Within r2SCAN+rVV10, Rb3Cd2Br3Cl4 (Immm) is found to have a computed smallest direct band-gap energy Eg,dir of 2.95 eV.